[r²SCAN+rVV10] C16H30N4O2S2 (P-1): main component Vzz of the EFG tensor at O = -15.1 ×10²¹ V/m², asymmetry parameter η of the O EFG tensor = 0.26, abs(CQ) for O = 9.33 MHz, max. NQR freq. (O) = 2.76 MHz, main component Vzz of the EFG tensor at S = -19.9 ×10²¹ V/m², asymmetry parameter η of the S EFG tensor = 0.99
[r²SCAN] SnPt3Y4 (Pmm2): hyperbolic window width = 0.00 eV, interband ε2 averaged over 800–2500 nm = 26
[r²SCAN+rVV10] Mg2P2Se6 (C2/m): hole DOS effective mass = 1.8 m0, valence-band effective DOS at 300 K = 5.9e+19 cm⁻³, E(VB) − E(VB−1) = 0.34 eV
[r²SCAN] SrIrO4 (Pbcm), (010) surface, ending in half a plane of O over Sr: γ_surf = 0.82 J/m2
[r²SCAN+rVV10] HfSiSe0.25S0.75 (P4/nmm), substitutionally disordered alloy: ΔH_mix = 7.4 meV/atom, solid-solution interaction parameter W = 0.119 eV per shared site, theoretical density = 8.22 g/cm3, relative volume deviation from Vegard's law = 0.0 %
[HSE06] InLi5O4 (Pmmn): calculated E_gap = 4.32 eV
[r²SCAN] ScInSn2 (P4/mmm): absorption cross section per unit volume of a small sphere in water from 400 to 700 nm = 12 μm²/μm³, absorption cross section per unit volume of a small sphere in water from 700 to 1350 nm = 2.9 μm²/μm³
[r²SCAN+D3(BJ)] 2H-WS2 (P6_3/mmc), +3.38% [11-20]/[0001] shear strain: lowest zone-centre optic mode frequency (negative when imaginary) = 22.91 cm⁻¹
[r²SCAN+rVV10] I-42d CuGaS2(110) on Pnma GeS(001): work of separation = 0.459 J/m2, shortest distance across the interface = 2.44 angstrom, dipole-induced potential shift at the interface = 0.750 eV
[r²SCAN] Y2NBr2 (P-3m1): formation energy = -1.97 eV/atom
[r²SCAN+U] UK2Cl6 (P-1): n(K 3p) per atom summed over filled states = 6.0, barycentre of the filled part of the K 3p band referenced to the valence band edge Ev = -12.53 eV, n(U 6d) per atom summed over filled states = 2.1, n(U 5f) per atom summed over filled states = 2.8, barycentre of the filled part of the U 5f band referenced to the valence band edge Ev = -0.77 eV, n(Cl 3p) per atom summed over filled states = 5.4
[PBEsol+DMFT] NiP2O6 (C2/m), using the NiV2O6 cell parameters: largest long-lived d-shell local moment in the paramagnetic state = 1.859 μB, largest instantaneous d-electron local moment = 1.898 μB
[r²SCAN] Cd7Mg16Sb2Te23 (P1), (100) facet: γ_surf = 0.31 J/m2
[r²SCAN+rVV10] TiNb2Te2Se4 (Cm): centre of gravity of the occupied Te 5p states with respect to the Fermi energy = -2.60 eV, n(Se 4p) per atom summed over filled states = 4.3, centre of gravity of the occupied Se 4p states with respect to the Fermi energy = -3.04 eV
[r²SCAN with HSE06 band edges] PdLi2O2 (Immm), N_{O} defect: ε(0/+) − Ev = 0.66 eV, donor ionization energy (0/+) = 2.54 eV, acceptor ionization energy (−/0) = 2.16 eV, Ec − ε(−/0) = 1.04 eV
[r²SCAN] Ag2SrGeSe2S2 (C2): hole effective mass along c = 0.32 m0, m*h,b = 0.35 m0, effective hole mass mh along the reciprocal axis a* = 0.81 m0